Simulation summary

crystal; space group; functional; remark; result
Cs2Au2P2S6; C2/m; r²SCAN+rVV10; -; "unit cell volume (Z = 2) 649.4 Å³; volume per atom 27.06 Å³"
Li2TaNbO6; C2; GGA-PBE; -; "unit cell volume 250.8 Å³; number of formula units Z 2"
AgCu3; P4/nmm; WC; -; "unit cell volume 103.0 Å³; number of atoms in the cell 8"
Ca4Sb2Te; I-42d; r²SCAN+rVV10; -; "unit cell volume 842.5 Å³; number of formula units Z 4"
Ag2PuCl6; P42/mnm; r²SCAN+U; -; "unit cell volume 484.2 Å³; number of formula units Z 2"
ScBiO4; C2/c; GGA-PBEsol; -; unit cell volume (Z = 4) 284.0 Å³
Mo2TiVO8; Cmmm; r²SCAN; not the ground state; "unit cell volume 254.5 Å³; number of formula units Z 2; volume per atom 10.60 Å³"
Mg4ZnGa; P4/mmm; PET-OMat-S (machine-learned potential); -; unit cell volume (6 atoms) 121.5 Å³